MgCs2Te2 [Ibam]; HSE06; computed band gap 3.12 eV
Ga2ZnMgSr [I-4m2], pressure: 1 GPa; HISS; computed band gap 0.00 eV
AlAuTa(100) slab [P4/nmm], 8.5 Å slab; HSE06; computed band gap 0.00 eV
Rb3K2AuP2 [R-3m]; HSE06; computed band gap 1.80 eV